Within rVV10, S5SeSn3 in P3m1 is found to have a lowest optical phonon at the zone centre (negative if imaginary) of 23.33 cm⁻¹.
Within GGA-PBEsol, AgGa5Te8 in P-42m (remark: doubtful: the gap is so narrow that the bands may be inverted) is found to have an electron effective mass of 0.08 electron masses.
Within r²SCAN+rVV10 with HSE06 band edges, monolayer SnS stacked on monolayer CdPSe3 is found to have an electron barrier from the lower sheet into the upper of 0.869 eV.
BiGe2ScSe5 in P3m1 was studied in rVV10, where its volume equals 26.4 Å³ per atom.
Cl8Cu2KTc in P-1 was studied in r²SCAN+U+rVV10, where its mean Bader charge (K) equals 0.88 e, its mean Bader charge (Cu) equals 0.83 e, its mean Bader charge (Tc) equals 1.71 e and its mean Bader charge (Cl) equals -0.53 e.
GaHf4Ni15 in P4/mmm was studied in r²SCAN, where its formation energy equals -0.44 eV per atom.
Within HSE06+BSE, C4H12F4O2S2Sn2 in P-1 (pressure: 4.5 GPa) is found to have a binding energy of the lowest direct exciton of 1.056 eV, an energy of the lowest bright exciton of 4.000 eV and a refractive index at 589 nm with excitons of 2.039.
CrRhZr2 in Cmmm was studied in r²SCAN, where its formation energy equals -0.34 eV per atom.
Within MGGAC, CrCsTe2 in R3m is found to have a magnetic moment of 0.75 μB per atom.
Mg4Y3 in I4/mmm was studied in r²SCAN, where its formation energy equals -0.05 eV per atom.
Within r²SCAN+rVV10, Cs3Ga2As3 in P21/m is found to have a formation energy of -0.62 eV per atom.
Within r²SCAN+U, Cl8Cu2LiU in P-1 is found to have an effective density of valence states at 300 K of 2e+20 per cm³, a distance to the next valence band of its spin of 0.06 eV and a distance to the valence top of the other spin of 0.32 eV.